{"formula": "monoclinic TiPt₃Ag₂ intermetallic", "sg": "P2/m", "xc": "EAM (force field)", "remark": "doubtful: it relaxed to a cell whose proportions differ from the given one's by over 8%", "unit-cell volume [Å³]": 93.57, "number of atoms in the cell": 6}
{"formula": "monoclinic Pb₄Sn₄S₄TeSe₃", "sg": "Cm", "xc": "N12", "remark": "doubtful: the cells may differ in a second way, such as a distortion that only some of them made, so their differences needn't come from the stated change", "unit cell volume (32 atoms) [Å³]": 881.9}
{"formula": "NaCoF6", "sg": "R-3", "xc": "r2SCAN", "remark": "doubtful: two programs disagree under PBEsol", "conventional cell volume (hexagonal axes, 24 atoms) [Å³]": 304.3}
{"formula": "trigonal thallium phosphide (TlP)", "sg": "P3̄m1", "xc": "r²SCAN+rVV10", "volume of the conventional unit cell (Z = 6) [Å³]": 290.8}
{"formula": "hexagonal lead yttrium nitride (PbY₃N₂)", "sg": "P6₃/mmc", "xc": "r2SCAN", "volume of the conventional unit cell (12 atoms) [Å³]": 227.4}
{"formula": "cubic potassium hexachloromanganate(IV) (K₂MnCl₆)", "sg": "Fm3̄m", "xc": "r²SCAN+U+rVV10", "cell volume V (Z = 4) [Å³]": 878.4}
{"formula": "α-germanium monotelluride", "sg": "R3m", "xc": "MACE-MPA-0 (machine-learned potential)", "unit cell volume (hexagonal axes, Z = 3) [Å³]": 171.5}
{"formula": "monoclinic hafnium zirconium oxide (Hf₃ZrO₈)", "sg": "Cc", "xc": "PBEsol", "volume of the conventional unit cell [Å³]": 467.4, "number of formula units Z": 4}
{"formula": "Mn3Sn3SiO8", "sg": "Cmc21", "xc": "PBE+U", "volume of the conventional unit cell (Z = 4) [Å³]": 1183, "volume per atom [Å³]": 19.71}
{"formula": "rhombohedral magnesium cobalt fluoride (MgCoF₆)", "sg": "R3̄", "xc": "r²SCAN+U", "unit-cell volume (hexagonal axes, 24 atoms) [Å³]": 268.6}
{"formula": "Ge5SSe2Te2", "sg": "Cm", "xc": "PET-OMat-S (machine-learned potential)", "volume of the unit cell [Å³]": 505.4, "number of formula units Z": 2}
{"formula": "cubic strontium zirconium titanium oxide (Sr₂ZrTiO₆)", "sg": "Fm3̄m", "xc": "rigid-ion Morse (force field)", "unit cell volume [Å³]": 525.8, "number of atoms in the cell": 40}
{"formula": "chalcopyrite zinc germanium nitride", "xc": "PBEsol", "cell volume [Å³]": 180.7, "number of atoms in the cell": 16}
{"formula": "Chevrel-phase Mo₆TlS₈", "xc": "GFN1-xTB (tight binding)", "unit cell volume (hexagonal axes) [Å³]": 915.5, "number of formula units Z": 3}
{"formula": "trigonal strontium osmium oxide (SrOs₂O₆)", "sg": "P3̄1m", "xc": "r2SCAN", "unit cell volume [Å³]": 126.1, "number of atoms in the cell": 9}
{"formula": "monoclinic Ba₇B₁₆O₃₁", "sg": "C2", "xc": "r2SCAN", "cell volume (108 atoms) [Å³]": 1485}
{"formula": "RbAgHgTe2", "sg": "I-4m2", "xc": "PBEsol", "cell volume (10 atoms) [Å³]": 309.3}
{"formula": "Ca2NbO3", "sg": "C2/m", "xc": "PBEsol", "remark": "doubtful: it relaxed to a cell whose proportions differ from the given one's by over 8%", "unit cell volume (12 atoms) [Å³]": 145.1}
{"formula": "CaBi6S9", "sg": "P-31m", "xc": "r²SCAN+rVV10", "unit-cell volume [Å³]": 438.9, "number of atoms in the cell": 16, "volume per atom [Å³]": 27.43}
{"formula": "tetragonal LaPdHgGa₂ intermetallic", "sg": "I4̄m2", "xc": "HSE06", "unit cell volume [Å³]": 211.0, "number of atoms in the cell": 10, "volume per atom [Å³]": 21.10}
{"formula": "monoclinic Sb₄PO₄Cl", "sg": "C2/m", "xc": "PBE", "volume of the unit cell [Å³]": 360.9, "number of atoms in the cell": 20}
{"formula": "ilmenite-type manganese metagermanate", "xc": "r2SCAN", "cell volume V (hexagonal axes, 30 atoms) [Å³]": 313.5}
{"formula": "triclinic K₂SeSO₈", "sg": "P1", "xc": "r2SCAN", "unit cell volume [Å³]": 192.5, "number of atoms in the cell": 12, "volume per atom [Å³]": 16.04}
{"formula": "Nd3Te4", "sg": "I-43d", "xc": "vdW-DF2", "volume of the conventional unit cell [Å³]": 967.7, "number of formula units Z": 4}
{"formula": "monoclinic CuAl₂Se₃Br", "sg": "Cm", "xc": "r2SCAN", "unit cell volume (14 atoms) [Å³]": 343.3}
{"formula": "tetragonal niobium pentafluoride (NbF₅)", "sg": "P4/n", "xc": "r²SCAN+D3(BJ)", "volume of the conventional unit cell (12 atoms) [Å³]": 158.8, "volume per atom [Å³]": 13.23}
{"formula": "monoclinic Bi₂Sb₄Se₂Te₇", "sg": "Cm", "xc": "PET-MAD-S 1.6+D3(BJ) (machine-learned potential)", "unit cell volume [Å³]": 965.9, "number of atoms in the cell": 30, "volume per atom [Å³]": 32.20}
{"formula": "tetragonal zinc gallium telluride (ZnGa₂Te₄)", "sg": "P4̄2m", "xc": "PET-OMAD-S (machine-learned potential)", "cell volume V [Å³]": 206.5, "number of formula units Z": 1}
{"formula": "NbNTe", "sg": "Pmmn", "xc": "r2SCAN", "unit-cell volume [Å³]": 132.7, "number of formula units Z": 2}
{"formula": "LaZrC4", "sg": "C2/m", "xc": "SevenNet-0 (machine-learned potential)", "remark": "doubtful: it relaxed to a cell whose proportions differ from the given one's by over 8%", "conventional cell volume [Å³]": 166.7, "number of atoms in the cell": 12}
{"formula": "tetragonal barium strontium copper oxide (BaSrCu₂O₄)", "sg": "P4/mmm", "xc": "r²SCAN+U", "unit cell volume [Å³]": 113.1, "number of atoms in the cell": 8, "volume per atom [Å³]": 14.14}
{"formula": "trigonal beryllium vanadium oxide (BeV₂O₆)", "sg": "P3₂12", "xc": "HSE06", "unit cell volume [Å³]": 415.8, "number of atoms in the cell": 27}